Calculated properties

Ba₂InO₄ (I4/mmm, no. 139), (100) facet, thickness t = 10.5 Å | DFT-PBEsol | γ_surf 0.8 J/m^2
Sm (Fm-3m), (111) surface | DFT (r2SCAN) | γ_surf 0.9 J/m^2
barium chromate (I4₁/amd, no. 141), (110) facet, thickness t = 5.6 Å | hybrid DFT (HSE06) | γ_surf 0.3 J/m^2
W₂CoB₂ (Immm, no. 71), (010) facet, without spin polarization | DFT (r2SCAN) | γ_surf 3.5 J/m^2